{"formula": "monoclinic Hf4TeSe3", "sg": "Cc", "case": "38% unlike-species pairs, Cc ordering", "xc": "HSE", "remark": "doubtful: it includes the strain energy of another functional's geometry", "energy relative to the C2 order [meV/atom]": -10.52}